Crystal & Symmetry & Method & Result \\
\hline
monoclinic Na$_2$Ni$_2$PdSe$_4$ & C2/m & r2SCAN+rVV10 & cell volume V 372.9 Å³; number of formula units Z 2; volume per atom 20.72 Å³ \\
orthorhombic Cu$_2$SiSe$_3$ & Imm2 & LDA & unit cell volume (Z = 2) 245.0 Å³ \\